r2SCAN predicts that Sr5Ag2F12 [C2/m, #12] has an effective electron mass in the b direction of 0.67 m₀, an electron effective mass me* at 18° from a of 0.71 m₀ and an effective electron mass at 18° to the ab-plane normal of 0.77 m₀.